- Cs3NiO3 [#12]: r2SCAN+U conventional cell volume (28 atoms) 645.7 Å³
- Mg2Si2Y [#123]: DFT-r2SCAN conventional cell volume (5 atoms) 100.8 Å³
- Hf3OTa [#221]: DFT-r2SCAN conventional cell volume 87.30 Å³, number of formula units Z 1
- VPd2Pt [P4/mmm]: SevenNet-0 (machine-learned potential) conventional cell volume (Z = 1) 59.63 Å³
- Ba2CuSbO6 [I4/mmm]: DFT-r2SCAN conventional cell volume 272.2 Å³, number of atoms in the cell 20
- CaGeNi [#62]: r2SCAN+rVV10 conventional cell volume 211.2 Å³, number of formula units Z 4, volume per atom 17.60 Å³
- BaCd2Se4Tl2 [#12]: DFT-r2SCAN conventional cell volume 583.2 Å³, number of atoms in the cell 18
- filled skutterudite CeFe4P12 [Im-3]: PBE0 conventional cell volume 461.0 Å³, number of formula units Z 2, volume per atom 13.56 Å³
- Al5Co2Ir2Pd [#12]: PET-OMat-S (machine-learned potential) conventional cell volume 263.3 Å³, number of atoms in the cell 20
- GeSb2Se4 [#166]: DFT (LDA) conventional cell volume (hexagonal axes, 21 atoms) 509.3 Å³
- CaCd2P2 [#164]: PBE+D3 conventional cell volume (5 atoms) 109.7 Å³, volume per atom 21.94 Å³
- HfO8Zr3 [#25]: MACE-MPA-0 (machine-learned potential) conventional cell volume 139.8 Å³, number of formula units Z 1